First-principles data

r2SCAN+rVV10 run on Sr2PAt (R-3m) finished: cell volume per atom = 35 Å3/atom
HSE06+D3 run on SnGe4Te4Se (R3m) finished: cell volume per atom = 26 Å3/atom
r2SCAN run on potassium manganese rhodium sulfide (K2MnRh2S6) (C2/m) finished: cell volume per atom = 21 Å3/atom
PET-MAD-S 1.6 (machine-learned potential) run on 211 MAX phase V2AlC finished: cell volume per atom = 12 Å3/atom